With r²SCAN, we obtain for SmZn2 in Imma a total DOS at the Fermi energy of 0.77 per eV per atom, an unenhanced Sommerfeld coefficient γ of 5.43 mJ/(mol K²) and a ρ of 7.59 g cm⁻³.
With r²SCAN, we obtain for anticotunnite Li2S a heat capacity Cv at 50 K of 7.5 J/(mol K), a heat capacity Cv at 100 K of 27.3 J/(mol K), a heat capacity Cv at 200 K of 53.1 J/(mol K), a heat capacity Cv at 298 K of 63.3 J/(mol K), a heat capacity Cv at 600 K of 71.7 J/(mol K) and a heat capacity Cv at 1000 K of 73.8 J/(mol K).